Simulation summary

trigonal RbCdSbCl6 (P312, trigonal), -1.2% biaxial strain parallel to (0001) by DFT-HSE06 → perpendicular strain ε⊥ along the (0001) normal 1.770 %
Cd3HgSb4As4 (R3m), +4.5% biaxial strain in the (0001) plane by DFT-r2SCAN → perpendicular strain ε⊥ along the (0001) normal -2.481 %